hexagonal KC9 (space group P-62m) was studied in DFT (r2SCAN), where its bulk elastic modulus equals 97 GPa.
tetragonal TiVN2 (space group P4/mmm) was studied in DFT (r2SCAN), where its bulk elastic modulus equals 283 GPa.
Within r²SCAN+rVV10, orthorhombic Rb2TlCl3 (space group Immm) is found to have a bulk elastic modulus of 21 GPa.
tetragonal Pd5BiSe2 (space group I4/mmm) was studied in r²SCAN+rVV10, where its bulk elastic modulus equals 49 GPa.
Within rev-vdW-DF2, monoclinic AuSbS2 (space group Pm) is found to have a bulk elastic modulus of 20 GPa.
tetragonal MgPdPtZn (space group I-4m2) was studied in DFT (r2SCAN), where its bulk elastic modulus equals 147 GPa.
tetragonal FeRh4CuGa2 (space group P4/mmm) was studied in DFT (r2SCAN), where its bulk elastic modulus equals 217 GPa.
Within DFT (r2SCAN), tetragonal VNi2Ru (space group P4/mmm) is found to have a bulk elastic modulus of 250 GPa.